Calculated properties

At the GGA-PBEsol level, HgPb2STe2 in I4/mmm shows a unit cell volume (Z = 2) of 363.3 Å³.
At the HSEsol level, ordered Mg0.25Zn0.75Te in I-42m shows a unit-cell volume of 467.2 Å³ and a number of atoms in the cell of 16.
According to LDA, Ba2BiPd4Sn3 in P-4m2 has a conventional cell volume (10 atoms) of 236.3 Å³.
At the r²SCAN level, Ac2BrF5 in Immm shows a cell volume (Z = 2) of 320.5 Å³ and a volume per atom of 20.03 Å³.